Computed values

PBEsol run on Bi2MnAlO6 [#38] finished: cell volume V = 234.2 Å³, number of formula units Z = 2
PBE+U run on Ba3Ir2CrO9 [#194] finished: unit-cell volume (30 atoms) = 415.5 Å³, volume per atom = 13.85 Å³